Calculated properties

When orthorhombic Bi(SO4)F [Pnma] is calculated with r2SCAN shifted to the HSE06 gap + SOC, the photon energy hν at the 1 per micron onset of direct absorption is 4.39 eV, the calculated energy difference ΔE (absorption onset minus band gap) is 0.01 eV, the photon energy hν at the 10 per micron onset of direct absorption is 4.58 eV, the linear absorption coefficient (direct transitions, 589 nm) is 0.00 per μm and the maximum theoretical PV efficiency for a 0.5-micrometer-thick absorber (direct absorption only) is 0.0 %.
We ran r2SCAN shifted to the HSE06 gap on rhombohedral sodium silver iridium chloride NaAg2IrCl6 [R-3] and found that its photon energy hν at the 1 per micron onset of direct absorption is 3.59 eV, its calculated energy difference ΔE (absorption onset minus band gap) is 0.10 eV, its photon energy hν at the 10 per micron onset of direct absorption is 3.81 eV, its linear absorption coefficient (direct transitions, 589 nm) is 0.00 per μm and its maximum theoretical PV efficiency for a 0.5-micrometer-thick absorber (direct absorption only) is 1.0 %.
We ran r2SCAN+rVV10 shifted to the HSE06 gap on triclinic C21H14O2Se [P1] and found that its photon energy hν at the 1 per micron onset of direct absorption is 3.13 eV, its calculated energy difference ΔE (absorption onset minus band gap) is 0.03 eV, its photon energy hν at the 10 per micron onset of direct absorption is 3.67 eV, its linear absorption coefficient (direct transitions, 589 nm) is 0.00 per μm and its maximum theoretical PV efficiency for a 0.5-micrometer-thick absorber (direct absorption only) is 3.0 %.
We ran r2SCAN+U+rVV10 shifted to the HSE06 gap on orthorhombic francium manganese oxide Fr3MnO4 [Imm2] and found that its photon energy hν at the 1 per micron onset of direct absorption is 3.80 eV, its calculated energy difference ΔE (absorption onset minus band gap) is 0.04 eV, its photon energy hν at the 10 per micron onset of direct absorption is 3.89 eV, its linear absorption coefficient (direct transitions, 589 nm) is 0.00 per μm and its maximum theoretical PV efficiency for a 0.5-micrometer-thick absorber (direct absorption only) is 0.2 %.
When C12H12CuN2O6 [Cc] is calculated with r2SCAN+rVV10 shifted to the HSE06 gap, the photon energy hν at the 1 per micron onset of direct absorption is 4.89 eV, the calculated energy difference ΔE (absorption onset minus band gap) is 0.77 eV, the photon energy hν at the 10 per micron onset of direct absorption is 6.03 eV, the linear absorption coefficient (direct transitions, 589 nm) is 0.00 per μm and the maximum theoretical PV efficiency for a 0.5-micrometer-thick absorber (direct absorption only) is 0.0 %.
We ran r2SCAN+rVV10 shifted to the HSE06 gap on orthorhombic francium thallium tantalum oxide Fr2TlTaO4 [Imm2] and found that its photon energy hν at the 1 per micron onset of direct absorption is 5.05 eV, its calculated energy difference ΔE (absorption onset minus band gap) is 0.40 eV, its photon energy hν at the 10 per micron onset of direct absorption is 5.07 eV, its linear absorption coefficient (direct transitions, 589 nm) is 0.00 per μm and its maximum theoretical PV efficiency for a 0.5-micrometer-thick absorber (direct absorption only) is 0.0 %.
We ran r2SCAN+U shifted to the HSE06 gap on monoclinic MnCrGeF6 [Cc] and found that its photon energy hν at the 1 per micron onset of direct absorption is 4.95 eV, its calculated energy difference ΔE (absorption onset minus band gap) is 0.44 eV, its photon energy hν at the 10 per micron onset of direct absorption is 6.07 eV, its linear absorption coefficient (direct transitions, 589 nm) is 0.00 per μm and its maximum theoretical PV efficiency for a 0.5-micrometer-thick absorber (direct absorption only) is 0.0 %.
When tetragonal barium magnesium fluoride Ba2MgF6 [I4/mmm] is calculated with r2SCAN shifted to the HSE06 gap, the photon energy hν at the 1 per micron onset of direct absorption is 9.37 eV, the calculated energy difference ΔE (absorption onset minus band gap) is 0.37 eV, the photon energy hν at the 10 per micron onset of direct absorption is 10.28 eV, the linear absorption coefficient (direct transitions, 589 nm) is 0.00 per μm and the maximum theoretical PV efficiency for a 0.5-micrometer-thick absorber (direct absorption only) is 0.0 %.